Formula  Space group  Case  Theory  Remark  Result
TcK2I6  No. 14  -  r2SCAN+rVV10  -  K-site Vzz 0.45 ×10²¹ V/m²; η of the EFG at K 0.95; abs(CQ) for K 0.655 MHz; highest nuclear quadrupole resonance frequency of potassium 0.373 MHz; Tc-site Vzz -0.59 ×10²¹ V/m²; η of the EFG at Tc 0.49
GeIn4STe6  No. 164  -  TASK  -  D(E) averaged from about 0.4 eV below to about 0.4 eV above EF 0.151 states/eV per atom
Ta(110) on HfN(110) (rock salt structure)  -  -  r2SCAN+rVV10  -  work of separation 3.90 J/m^2; effective work of adhesion min(W_sep, 2γ_metal) 3.90 J/m^2; θc 68.7 °; separation between the metal and substrate slabs 2.16 Å
BiNaRb2Br6  No. 14  -  r2SCAN+rVV10  -  Rb-site Vzz -1.18 ×10²¹ V/m²; η of the EFG at Rb 0.54; abs(CQ) for Rb 3.82 MHz; highest nuclear quadrupole resonance frequency of rubidium 2.00 MHz; Na-site Vzz 0.153 ×10²¹ V/m²; η of the EFG at Na 0.77
Sc2TeO6  No. 136  Sc vacancy  HSE  further charges may be stable  (1+/0) CTL above the VBM 1.18 eV; (1+/0) CTL below the CBM 3.17 eV; (0/3-) CTL above the VBM 1.23 eV; (0/3-) CTL below the CBM 3.11 eV
corundum-type Nb2Co4O9  -  -  r2SCAN+U  -  electron effective mass m* 5.30 m_e
Sn2In  -  (001) film, slab thickness of about 7 Å  vdW-DF3-opt1  doubtful  D(E) averaged from about 0.2 eV below to about 0.2 eV above EF 0.657 states/eV per atom
M'-type TaYO4  -  Co incorporated on the Y sublattice  r2SCAN, against HSE06's band edges  -  position of the defect's donor level below E_CBM 4.73 eV; defect acceptor level above the valence band edge 2.07 eV; deepest defect level measured from the nearest band edge 2.07 eV